## BaCu (space group P63/mmc, #194)
r2SCAN+rVV10 results
magnetic moment per atom: 0.0 μB per atom

## Ba3Sr2Fe3O10(O2) (space group P4/mmm)
r2SCAN+U results
atomic volume: 13 Å³ per atom

## AuGaGd (space group Pnma, #62)
r²SCAN results
largest atom-resolved magnetic moment: 7.10 μB
μ0M: 0.00 T
magnitude of the spin polarisation of the Fermi-level density of states: 0.0 %
energy change from FM to the most stable non-FM ordering: -4 meV per magnetic atom

## AlGd4Zn (space group Pmc21, #26)
GGA-PBE results
magnetic moment per atom: 0.0 μB per atom

## CN2VZr2 (space group P3m1, #156)
r²SCAN results
theoretical E_gap: 0.0 eV

## wurtzite OZn (space group P63mc, #186)
HSE results
theoretical minimum direct band gap: 2.53 eV
lab value: band gap 3.2 eV (bulk)

## K2S (space group Fm-3m, #225), at 1.5 GPa
WC results
theoretical smallest valence-to-conduction band gap at the same k-point: 3.030 eV

## ordered Si0.5Sn0.125Ge0.375 (space group Fmm2, #42)
GFN1-xTB (tight binding) results
bulk modulus K: 79 GPa

## C2S2Ta3 (space group P-3m1, #164), non-spin-polarized
GGA-PBE results
D_calc: 9.05 g/cm^3
E_coh per atom: 7.42 eV atom⁻¹
density of states at the Fermi level: 0.40 per eV per atom

## CdHfO3 (space group R-3, #148)
GGA-PBE results
magnetic moment per atom: 0.0 μB per atom

## CrPb2 (space group P6222, #180)
r²SCAN results
N(E) within ~0.2 eV of EF: 0.501 states/eV per atom
spin polarization near EF: 7.92 %
largest single-site spin moment (m_max): 4.129 μB

## MoTaTi (space group P3m1, #156)
PET-OMat-S (machine-learned potential) results
lowest zone-center optical phonon frequency (negative if imaginary): 159.9 1/cm